Computed values

Crystal, Symmetry, Case, Theory, Remark, Result
ZrCuAu, I4mm, -, r²SCAN, -, 4d-projected electron count per Zr site in the occupied bands 3.2; barycentre of the filled part of the Zr 4d band referenced to the Fermi energy -2.78 eV; 3d-projected electron count per Cu site in the occupied bands 9.7; barycentre of the filled part of the Cu 3d band referenced to the Fermi energy -3.47 eV; 5d-projected electron count per Au site in the occupied bands 9.5; barycentre of the filled part of the Au 5d band referenced to the Fermi energy -5.73 eV
TaInS2, P-6m2, under uniaxial strain of +2.4% in the [0001] direction, HSEsol, -, volume per atom 20.3 Å3/atom
PuAm2O6, P-3m1, -, r2SCAN+U, -, interband ε2 at 0.5 eV 20; interband ε2 at 0.75 eV 4.8; interband ε2 at 1 eV 2.3; interband ε2 at 1.25 eV 3.6; interband ε2 at 1.5 eV 4.6; interband ε2 at 2 eV 1.3
CaAgW2O8, P-1, -, r²SCAN, -, shear modulus μ 41.9 GPa; elastic modulus 107 GPa; transverse contraction ratio 0.28; ρ_calc 6.85 g/cc; K 64.9 GPa; universal anisotropy index A^U 2.7
Ca2CuAs2, C2/m, -, r²SCAN, -, colour parameter L* 70; a* -1; CIELAB yellow-blue coordinate b* -2; C* value in CIELAB color space 2
PrCuAl3, I4mm, -, r²SCAN, 4f moments left out, net spin moment 0.00 Bohr magnetons per atom
SrTa2O6 (strontium metatantalate), C2/m, -, r²SCAN, -, average longitudinal optical (LO) phonon energy 68 meV
BaRe2O8·H2O, P-1, "(001) surface, half a plane of H termination above half a plane of O, half a plane of H and O, from the bulk band edges", HSE06, -, valence band maximum below the vacuum level 8.68 eV